When ScAl3O6 (R3) is calculated with r²SCAN, the volume of the unit cell (hexagonal axes) is 276.3 Å³ and the number of formula units Z is 3.
When Al (Fm-3m) is calculated with GGA-PBE, the unit-cell volume (4 atoms) is 65.73 Å³.
We ran SOGGA on Tl3Sb2AsTe6 (C2/m) and found that its volume of the conventional unit cell is 737.5 Å³ and its number of atoms in the cell is 24.
We ran r²SCAN+U on LiBa3Pu2O9 (P1) and found that its unit cell volume (15 atoms) is 233.1 Å³.
When MnPtPdNi (P2/m) is calculated with GGA-PBEsol, the unit cell volume is 54.02 Å³ and the number of formula units Z is 1.
We ran HSE on Nb3Ag (Pm-3n) and found that its cell volume V (8 atoms) is 141.5 Å³.
When CaCuGeSi2 (I4mm) is calculated with GGA-PBEsol, the unit cell volume (10 atoms) is 172.7 Å³ and the volume per atom is 17.27 Å³.
When LaCuAl3 (I4mm) is calculated with revPBE, the unit cell volume is 201.8 Å³ and the number of formula units Z is 2.
We ran DFT-LDA on Na3LiO2 (Pn-3m) and found that its unit cell volume is 146.1 Å³ and its number of formula units Z is 2.
We ran r²SCAN on Ag4SrCS (P-6m2) and found that its volume of the unit cell is 147.8 Å³ and its number of formula units Z is 1.
When TaTiSi4 (P2/c) is calculated with GGA-PBEsol, the unit cell volume (12 atoms) is 168.5 Å³.
We ran BEEF-vdW on AlB2-type HfB2 (P6/mmm) and found that its unit-cell volume (Z = 1) is 29.88 Å³.
When InAl2 (I4/mmm) is calculated with GGA-PBEsol, the unit cell volume is 116.3 Å³ and the number of atoms in the cell is 6.
When K4NaCuAs2 (P63/mmc) is calculated with r²SCAN+rVV10, the volume of the conventional unit cell (Z = 2) is 501.8 Å³.
When Y2Ni3 (Cmce) is calculated with GGA-PBEsol, the unit cell volume (20 atoms) is 337.0 Å³.
We ran r²SCAN on Re3N (P-6m2) and found that its volume of the conventional unit cell (Z = 1) is 48.84 Å³.
When NaCrN2 (I-42d) is calculated with SevenNet-l3i5 (machine-learned potential), the unit cell volume (16 atoms) is 216.5 Å³ and the volume per atom is 13.53 Å³.
When YTi3O6 (R3) is calculated with MACE-MPA-0 (machine-learned potential), the volume of the unit cell (hexagonal axes, 30 atoms) is 343.3 Å³.
We ran HSEsol on CeNi2Al3 (P6/mmm) and found that its conventional cell volume (Z = 1) is 96.90 Å³.
When Na2GeP2 (Ibam) is calculated with r²SCAN+rVV10, the cell volume (Z = 4) is 454.8 Å³.
When Rb2NaLaF6 (I4/m) is calculated with PET-MAD-S 1.6 (machine-learned potential), the volume of the unit cell is 371.8 Å³, the number of formula units Z is 2 and the volume per atom is 18.59 Å³.
When TiCrCN (P4/mmm) is calculated with GGA-PBE (remark: not the ground state), the unit-cell volume (Z = 1) is 37.77 Å³.
When MgZnTe2 (P3m1) is calculated with GGA-PBE, the unit-cell volume is 255.9 Å³, the number of formula units Z is 2 and the volume per atom is 31.98 Å³.
We ran r²SCAN on KInS (P21/m) and found that its unit cell volume is 182.7 Å³ and its number of formula units Z is 2.